- Cu2ZnSnTe3Se [Cm], temp. 300 K: r2SCAN+rVV10 single-grain lattice thermal conductivity κl (a axis, 100 nm grain) 4.0 W/mK, lattice thermal conductivity along the b axis within a single 100 nm grain 3.9 W/mK, κL along c in a single 100 nm grain 3.5 W/mK
- PdInSb [P42/mmc]: r2SCAN meta-GGA volumetric mass density 8.35 g/cc, E_hull (compound itself excluded from the hull) 41 meV/atom, E_coh per atom 3.41 eV atom⁻¹, density of states at the Fermi level 0.32 per eV per atom
- NaZn2BO4 [I-42m]: r2SCAN meta-GGA E_above_hull 33 meV/atom, E_coh per atom 4.70 eV atom⁻¹, volumetric mass density 4.76 g/cc
- SrIr3Si2 [P6/mmm]: r2SCAN meta-GGA (remark: metallic, and in good metals electrons carry most of the heat) K/μ 1.81, longitudinal wave velocity 5.27 km/s, transverse elastic wave velocity vt 2.97 km/s, average sound velocity 3.31 km/s, Debye temperature θD 385 K, minimum phonon thermal conductivity 0.95 W/mK
- Au11Bi3 [Immm]: r2SCAN meta-GGA hyperbolic bandwidth 0.00 eV, mean interband ε″ (800–2500 nm) 65
- potassium tetraselenoantimonate (K3SbSe4) [R3c], (01-12) surface: r2SCAN+rVV10 surface energy σ 0.4 J/m2
- Bi3S4Cl [C2/m]: r2SCAN meta-GGA r2SCAN gap without SOC 0.87 eV
- (110) HfNb4Sb4 surface [I4/m]: r2SCAN meta-GGA E_vac − EF 4.2 eV
- ScNiZn [Cmcm]: r2SCAN meta-GGA ħω_ph at 50% of cumulative ρ(77 K) 16 meV
- HZO (HfZrO4) [Pc], (W_Hf–La_Zr) defect complex, chemically ordered alloy: PBE0 (remark: some electrons of La_Zr–W_Hf(-4) may be the host's own) trap level Et − Ev (4−/3−) 5.56 eV
- C6H24Ba2N2NiO24 [P-1]: r2SCAN+U+rVV10 E_above_hull 180 meV/atom, volumetric mass density 2.53 g/cc
- Ba2RuO5(OH) [Cm]: r2SCAN meta-GGA enthalpy of formation -1.9 eV atom⁻¹
- MnTiWO6 [P-31c]: r2SCAN+U E_above_hull 61 meV/atom, volumetric mass density 6.19 g/cc
- TlMn2Cl5 [Cmcm]: r2SCAN+U+rVV10 absolute local spin moment on Mn including SOC 4.45 μB
- Th(SO4)(OH)2 [Pnma]: r2SCAN meta-GGA K0 53 GPa
- lanthanum lutetium oxide (LaLuO3) [Pnma]: r2SCAN meta-GGA a-axis electron effective mass 2.2 mₑ, effective mass of electrons along the crystallographic b axis 2.3 mₑ, electron effective mass along the c axis 8.7 mₑ
- PuBO3 [P21/m]: r2SCAN+U E_above_hull 29 meV/atom, volumetric mass density 8.24 g/cc
- double perovskite strontium yttrium tantalate, v_Ta defect: HSE06 hybrid DFT trap level Et − Ev (3−/−) 2.37 eV, trap depth Ec − Et (3−/−) 3.10 eV, trap level Et − Ev (5−/3−) 2.47 eV, trap depth Ec − Et (5−/3−) 3.00 eV
- Sc3Cu2Al [P4/mmm]: r2SCAN meta-GGA elastic stiffness C11 130 GPa, elastic stiffness C12 66.2 GPa, elastic stiffness C13 73.9 GPa, elastic stiffness C33 126 GPa, elastic stiffness C44 65.9 GPa, elastic stiffness C66 67.5 GPa
- Ag2MgSnTe4 [I-42m]: r2SCAN and r2SCAN+rVV10 static dielectric constant ε0 12
- ScAl2SiNO [R-3m]: HSE06 hybrid DFT theoretical energy gap 0.0 eV
- Sr2ScPuO6 [P21/c]: r2SCAN meta-GGA E_above_hull 0.0 meV/atom, E_coh per atom 6.17 eV atom⁻¹, volumetric mass density 6.56 g/cc, formation energy per atom including spin-orbit coupling -3.415 eV atom⁻¹
- CaFe2SiP [I4mm]: PBEsol+DMFT largest paramagnetic-state d-shell local moment at long times 0.325 μB, max. d-shell μ_inst 1.683 μB, m*/m_band 1.425
- LaYPdZn [F-43m]: SOGGA lowest zone-center optical phonon frequency (negative if imaginary) 51.97 cm⁻¹